Ag2ZnSnS4 [I-42m], +0.5% biaxial strain in the (110) plane by HSE => frequency of the lowest Γ-point optical mode (negative values denote imaginary frequencies) 49.63 cm⁻¹
CsAg5Bi2 [P3m1] by PET-MAD-S 1.6 (machine-learned potential) => frequency of the lowest Γ-point optical mode (negative values denote imaginary frequencies) 13.56 cm⁻¹
InSnSb [P3m1], +1.5% uniaxial strain along [0001], other dimensions held by HSE => frequency of the lowest Γ-point optical mode (negative values denote imaginary frequencies) 68.24 cm⁻¹
Ag2SnPbBr6 [Cm], under biaxial strain of -1% in the (001) plane by GGA-PBEsol => frequency of the lowest Γ-point optical mode (negative values denote imaginary frequencies) 15.65 cm⁻¹, mean clamped-ion dielectric constant 4.788, isotropically averaged refractive index n(λ → ∞) 2.188
CuAl3As2Te2 [P-4m2], on the lattice of CuGa3As2Te2 by GGA-PBEsol => frequency of the lowest Γ-point optical mode (negative values denote imaginary frequencies) 49.35 cm⁻¹
zinc-blende InP [F-43m], +3.6% shear strain between [001] and [110] by HSEsol => frequency of the lowest Γ-point optical mode (negative values denote imaginary frequencies) 305.4 cm⁻¹
Cu2CaGeS2Te2 [Fmm2] by r²SCAN => frequency of the lowest Γ-point optical mode (negative values denote imaginary frequencies) 57.45 cm⁻¹
Nd3GeN [Pm-3m] by PET-OMat-S (machine-learned potential) => frequency of the lowest Γ-point optical mode (negative values denote imaginary frequencies) 72.77 cm⁻¹